Calculations on KRbSr2Bi2 (P4mm) with r2SCAN+D4 yield a cell volume V of 279.8 Å³, a number of formula units Z of 1 and a volume per atom of 46.64 Å³. Calculations on MnFe2Co3P3 (Amm2) with PET-OMat-S (machine-learned potential) yield a conventional cell volume (18 atoms) of 198.6 Å³. With r2SCAN-L, we obtain for VMo (Fd-3m) a cell volume V (16 atoms) of 232.8 Å³ and a volume per atom of 14.55 Å³. Calculations on Y3C2 (R-3m) with SevenNet-l3i5 (machine-learned potential) yield a volume of the unit cell (hexagonal axes) of 320.5 Å³ and a number of atoms in the cell of 15.